Simulation summary

Task: estimate the r2SCAN result for Ca2Ag3ZnAl4 in P-4m2.
Answer: absorption cross section per particle volume (C_abs/V) for a small sphere immersed in water, 400 to 700 nm 26 μm²/μm³ and absorption cross section per particle volume (C_abs/V) for a small sphere immersed in water, 700 to 1350 nm 4.4 μm²/μm³

Task: estimate the r²SCAN+SOC result for PdAu3 in Pmm2.
Answer: D(E) averaged from about 0.4 eV below to about 0.4 eV above EF 0.355 states/eV per atom

Q: What does r2SCAN give for LaAu2InGa in P4/nmm?
A: The EFG tensor eigenvalue Vzz for Ga is -3.79 ×10²¹ V/m², the η of the EFG at Ga is 0.00, the Ga NQCC (absolute value) is 15.7 MHz and the highest pure quadrupole resonance frequency of gallium is 7.84 MHz.

Task: estimate the r2SCAN result for a Na atom occupying a Sr lattice site in rhombohedral Sr2PtNiO6 in R-3 (1 in 6).
Answer: D(E) averaged from about 0.4 eV below to about 0.4 eV above EF 0.581 states/eV per atom

Task: estimate the PBEsol result for La2Ag2SiZn in P3m1.
Answer: lowest zone-center optical phonon frequency (negative if imaginary) 64.84 cm-1

Task: estimate the r2SCAN result for an oxygen–titanium divacancy in rutile (TiO2) (remark: sensitive to the host's soft mode; the host may rearrange around v_O–v_Ti(+2); a lower state of v_O–v_Ti(+2) may be missing; the host may rearrange around v_O–v_Ti(+1)).
Answer: E(+/2+) - E_VBM -0.11 eV

Q: What does r²SCAN+rVV10 give for trigonal CsErSnI6 in P312?
A: The ⟨q_Bader⟩(Cs) is 0.84 e, the ⟨q_Bader⟩(Er) is 1.91 e, the ⟨q_Bader⟩(Sn) is 1.01 e and the ⟨q_Bader⟩(I) is -0.63 e.

Task: estimate the HSE06+SOC result for electron transport in α-BeCl2.
Answer: maximum power factor divided by relaxation time at 300 K 7.0 ×10¹⁰ W/(m K² s), maximum power factor divided by relaxation time at 600 K 22 ×10¹⁰ W/(m K² s) and maximum power factor divided by relaxation time at 900 K 42 ×10¹⁰ W/(m K² s)